First-principles data

r2SCAN predicts that ScZrPd6 (P4/mmm) has an average Sc Bader charge of 1.66 e, an average Zr Bader charge of 1.81 e and an average Pd Bader charge of -0.58 e.
r2SCAN predicts that Rh5 Ta1 Zr6 (Immm, #71) has an imaginary part of the interband dielectric function at 0.5 eV of 99, an imaginary part of the interband dielectric function at 0.75 eV of 65, an imaginary part of the interband dielectric function at 1 eV of 50, an imaginary part of the interband dielectric function at 1.25 eV of 43, an imaginary part of the interband dielectric function at 1.5 eV of 33 and an imaginary part of the interband dielectric function at 2 eV of 22.
r2SCAN+rVV10 predicts that the (001) surface of C2H8Br3CuNO (P-1, #2) (Br-terminated, with H and Cu beneath) has a Δz of surface Br (positive away from the slab center) of -0.24 Å.
r2SCAN gives Ag1 Cd2 Ga1 O4 (I-42m, #121) a K0 of 104 GPa.
r2SCAN gives CmAsO4 (I41/a) an electron density-of-states effective mass of 0.49 mₑ, a conduction band effective density of states Nc at 300 K of 8.7e+18 cm^-3, an energy difference from the first conduction band to the next with the same spin of 0.64 eV, a valence-band hole effective mass of 7.0 mₑ, a hole DOS mass mdh of 13 mₑ and an effective valence band density of states (300 K) of 1.2e+21 cm^-3.
revPBE+D3 gives In2 O4 Sr1 (Pnma, #62) a heat of formation of -2.00 eV/atom.
PBEsol predicts that In3P2Sb (Cm) has a heat of formation of -0.11 eV/atom.
r2SCAN predicts that full-Heusler Co2CrGe has an imaginary part of the interband dielectric function at 0.5 eV of 18, an imaginary part of the interband dielectric function at 0.75 eV of 22, an imaginary part of the interband dielectric function at 1 eV of 21, an imaginary part of the interband dielectric function at 1.25 eV of 14, an imaginary part of the interband dielectric function at 1.5 eV of 12 and an imaginary part of the interband dielectric function at 2 eV of 18.
r2SCAN predicts that MnAl (Pm-3m) (+1.6% biaxial strain in the (001) plane) (remark: doubtful) has an elastic strain energy of 2.326 meV/atom and a mean in-plane stress (negative in compression) of 1.494 GPa.
r2SCAN+rVV10, from the Fermi surface predicts that Hf1 S6 Tb3 (Pnnm, #58) has an average unscreened plasma frequency of 2.00 eV.
r2SCAN predicts that Ga1 La2 Pd9 (Cmmm, #65) has an imaginary part of the interband dielectric function at 0.5 eV of 44, an imaginary part of the interband dielectric function at 0.75 eV of 35, an imaginary part of the interband dielectric function at 1 eV of 37, an imaginary part of the interband dielectric function at 1.25 eV of 36, an imaginary part of the interband dielectric function at 1.5 eV of 31 and an imaginary part of the interband dielectric function at 2 eV of 23.
r2SCAN gives NaCaBe2(BO3)2F (Cc) (remark: signs depend on the cell's orientation) an ionic Pockels coefficient r42 of -0.56 pm/V, an ionic Pockels coefficient r13 of 0.47 pm/V, an ionic Pockels coefficient r11 of -0.39 pm/V, an ionic Pockels coefficient r23 of -0.43 pm/V, an ionic Pockels coefficient r62 of -0.41 pm/V and an ionic Pockels coefficient r51 of 0.26 pm/V.
r2SCAN predicts that a neutral vacancy on the vanadium sublattice in Al8 Ir4 V3 (Pm-3m, #221) (periodic cell with 30 atoms) has an average nearest-neighbor outward relaxation at the defect site of -0.109 Å and a largest displacement of a host atom of 0.114 Å.
r2SCAN gives Ca1 Pd4 Si4 (P42/nmc, #137) a V/N of 16.5 Å3/atom.
PBEsol gives Al2 Ca1 P2 (R-3m, #166) (remark: without LO-TO splitting) a highest-frequency Γ mode without LO–TO splitting of 439 cm⁻¹.
r2SCAN predicts that Ni1 W1 (Cmcm, #63) has a lowest q = 0 optical phonon frequency ν_opt (minus sign if imaginary) of 79.15 cm⁻¹.
HSE06 predicts that F6 Rb2 Rh1 (P-3m1, #164) has an ε_inf of 2.37, a refraction index of 1.54, a refractive index anisotropy (Δn) of 0.030, a normal-incidence reflectance below the band gap of 0.045 and an electronic dipole polarizability of 10.8 Å³ per formula unit.
HSE06 predicts that Nb2 O5 (P21/m, #11) has a calculated monolayer energy gap of 4.40 eV.
r2SCAN gives Cu1 In1 Ir1 Nb1 (F-43m, #216) an average Nb Bader charge of 1.28 e, an average Ir Bader charge of -1.58 e, an average Cu Bader charge of -0.16 e and an average In Bader charge of 0.46 e.
r2SCAN+rVV10 gives F2 Li1 Mn3 S4 (P-3m1, #164) a hyperbolic window width of 0.08 eV and a mean imaginary dielectric constant ε₂ due to interband transitions at wavelengths of 800 to 2500 nm of 5.5.
HSE06 + spin-orbit coupling gives electrons as charge carriers in Ag1 Ba1 In1 Se3 (P21/m, #11) a highest power factor normalised by the relaxation time at 300 K with a Seebeck coefficient of magnitude no less than 100 microvolts per K of 1.8 ×10¹⁰ W/(m K² s), a highest power factor normalised by the relaxation time at 600 K with a Seebeck coefficient of magnitude no less than 100 microvolts per K of 5.4 ×10¹⁰ W/(m K² s) and a highest power factor normalised by the relaxation time at 900 K with a Seebeck coefficient of magnitude no less than 100 microvolts per K of 22 ×10¹⁰ W/(m K² s).
HSE06 gives Ge3 Li1 Sb1 Te5 (R3m, #160) a calculated smallest direct gap of 1.17 eV.
r2SCAN predicts that As2 Cu1 Dy1 (P4/nmm, #129) has an imaginary part of the interband dielectric function at 3 eV of 13 and an imaginary part of the interband dielectric function at 5 eV of 7.8.
r2SCAN gives C6 Cs2 K1 N6 Ru1 (Fm-3m, #225) an electronic density of states near the Fermi level (within about 0.4 eV) of 0.277 states/eV per atom, a spin polarization near the Fermi level of -88.02 % and a maximum local spin moment of 0.719 μ_B.